First-principles data

r²SCAN+rVV10 run on TiP2O6 in R-3, no. 148 finished: unit-cell volume (hexagonal axes, 27 atoms) = 346.1 Å³
r2SCAN meta-GGA run on YPtGa3 in I4mm finished: unit-cell volume = 187.5 Å³, number of atoms in the cell = 10
r²SCAN+U+rVV10 run on Fe6O7 in C2, no. 5 finished: unit-cell volume = 280.5 Å³, number of formula units Z = 2
r2SCAN meta-GGA run on Ti3GeO8 in P-4m2, no. 115 finished: unit-cell volume (12 atoms) = 134.5 Å³, volume per atom = 11.21 Å³